Computed values

- monoclinic HfO2 (space group #14), defect pair of an Y-on-Hf substitution and Li at an interstitial site: hybrid DFT (HSE06) metastable acceptor level (0/1−) above Ev 5.61 eV, metastable acceptor level (0/1−) below Ec 0.08 eV
- Bi3AsSe3 (space group P21/m): r2SCAN + SOC (remark: The undoped crystal's own electrons and holes change the coefficient by 10 μV/K or more up to 10¹⁹ per cm³ at 300 K, up to 10²⁰ at 600 K and up to 10²⁰ at 900 K, and the second set's often at heavier doping and lower temperature too. Those values, of which some even have their sign reversed, hang on the gap, and on giving electrons and holes the same relaxation time. r2SCAN usually makes a gap too narrow. HSE06 gives these bands a gap of 0.04 eV) undoped Seebeck coefficient at 300 K in the density-of-states scattering model 36 uV/K, undoped Seebeck coefficient at 600 K in the density-of-states scattering model -4 uV/K, undoped Seebeck coefficient at 900 K in the density-of-states scattering model -28 uV/K
- TiFe4P2 (space group P42/mnm): DFT (r2SCAN) N_3d(EF) of Ti in states/(eV·Ti atom) 0.86, N_3d(EF) of Fe in states/(eV·Fe atom) 0.75, N_3p(EF) of P in states/(eV·P atom) 0.16
- La3NbO7 (space group Pnma), +2.4% biaxial strain in the (100) plane, other dimensions held: optPBE-vdW computed VBM–CBM gap 3.16 eV; vs measured: unstrained La3NbO7 (phase not stated): band gap 3.9 eV (powder)
- ZrTeS2 (space group #11): r2SCAN+rVV10 mean on-site force constant Φii of Zr 192 N/m, mean on-site force constant Φii of Te 102 N/m, mean on-site force constant Φii of S 129 N/m
- RuP3 (space group #2), (100) surface, outermost layer P, subsurface 2 P, from the bulk band edges: DFT (r2SCAN) CBM depth below vacuum 4.06 eV
- La8Si5ON14 (space group #2): hybrid DFT (HSE06) computed minimum direct energy gap 3.40 eV, computed band gap including spin-orbit coupling 3.40 eV
- Fe6MnCr (space group #166): DFT (r2SCAN) magnetic moment on the chromium atom -2.52 Bohr magnetons, magnetic moment on the manganese atom 3.25 Bohr magnetons